DFT results

Crystal	Symmetry	Case	Functional	Remark	Result
BaCu₂F₈	I4̄	-	DFT-r2SCAN	-	E above hull 63 meV per atom; cohesive energy of the solid 3.86 eV atom⁻¹; mass per unit volume 4.36 g/cm3
SrIn2N2	P63/mmc	holes	HSE06+SOC	-	maximum S²σ/τ at 300 K 8.4 ×10¹⁰ W/(m K² s)
Ag₂Nb₃TeS₆	Amm2	-	DFT-r2SCAN	-	density of states at the Fermi energy 0.33 per eV per atom
Li₂PtSb	F4̄3m	-	DFT-r2SCAN	-	mean interband ε″ (800–2500 nm) 8.1
Ni₃In	P6₃/mmc	T/K = 300	DFT-r2SCAN	-	50% thermal conductivity accumulation frequency 72 cm^-1; 90% thermal conductivity accumulation frequency 190 cm^-1
TbAgSe2	I41md	-	DFT-HSE06	-	thermoelectric power of the undoped crystal parallel to the a axis at 900 K 135 uV/K; thermoelectric power of the undoped crystal parallel to the c axis at 900 K -845 uV/K
Rb4AlGa3Si2Ge2	Imm2	-	DFT-r2SCAN	doubtful	electron effective mass m* 0.26 m₀
wolframite-type magnesium tungsten oxide	P2/c	T/K = 300	DFT-r2SCAN	-	lattice thermal conductivity (κ_l) along [100] 6.9 W/mK; b-axis lattice thermal conductivity 5.3 W/mK; lattice part of the thermal conductivity along c 10 W/mK
Hf₅Si₃–Si(110) interface, with Ir segregation	-	-	r²SCAN with HSE06 band edges	this method failed its lab check	n-type barrier height 0.29 eV; p-type barrier height 0.83 eV
Ca6Al2NF	Fm-3m	-	DFT-r2SCAN	-	C_abs/V of a small sphere in water (400–700 nm) 13 μm²/μm³; C_abs/V of a small sphere in water (700–1350 nm) 15 μm²/μm³
Ni(SO4)2	C2/m	-	r²SCAN+U+rVV10	-	magnetization M 0.0 μB/atom
Lu₆Cu₂ZnAg₃	I4mm	-	SevenNet-l3i5 (machine-learned potential)	without LO-TO splitting	top zone-centre optical mode 122 cm^-1
TiSnSe4	C2/m	-1.2% biaxial strain in the (100) plane	r²SCAN+D3(BJ)	-	calculated band gap 0.0 eV
Ag₃Al₅	P6̄m2	-	EAM (force field)	-	wavenumber of the lowest-lying optical phonon at the Brillouin zone centre (negative if imaginary) 27.09 cm^-1
type-II clathrate silicon	-	T/K = 600	DFT-r2SCAN	-	third- to second-order force ratio F_3/F_2 in percent at classical thermal displacements 21; percentage contribution of four-phonon processes to the scattering of heat-carrying phonons 10; percentage contribution of tunneling to thermal conductivity 2
Li2TlSbBr6	R-3	-	r²SCAN shifted to the HSE06 gap+SOC	-	refractive index at 589 nm (E ⊥ c) 2.28; c-axis refractive index at 589 nm 2.32
Zr6OsSb2	P-62m	-	DFT-r2SCAN	-	shear modulus of elasticity 59 GPa; elastic modulus (E) 153 GPa
Pd2AuSb	P4/mmm	-	DFT-HSE06	-	calculated band gap 0.0 eV
InNbO4	P2/c	-	DFT-r2SCAN	-	E above hull 0.0 meV per atom; cohesive energy of the solid 5.88 eV atom⁻¹; mass per unit volume 6.22 g/cm3
Na₂SrCd₂	I4/mmm	-	DFT-r2SCAN	-	nearest-neighbour Cd–Cd distance 2.86 Å; first-neighbor distance r(Na–Cd) 3.25 Å; first-neighbor distance r(Sr–Cd) 3.57 Å
calcium hexafluorotitanate (CaTiF₆)	R3̄m	-	DFT-HSE06	-	calculated smallest direct gap 6.681 eV
MnFeSe₂	P4̄m2	at the lattice parameters of MnFeS₂	rVV10+SOC	doubtful	calculated band gap 0.0 eV
Nb₄GaC₂	R3̄m	-	DFT-r2SCAN	-	plasma frequency along the a axis 4.4 eV; plasma frequency ω_p along c 4.5 eV
YIrAs	P6̄2m	-	DFT-r2SCAN	-	plasma energy 2.54 eV; v_F,rms 3.60 ×10⁵ m/s; electrical resistivity times electron MFP 30.9 ×10⁻¹⁶ Ω m²; lowest free-carrier plasma energy 1.48 eV; maximum plasma frequency 3.88 eV; best-axis ρλ 15.0 ×10⁻¹⁶ Ω m²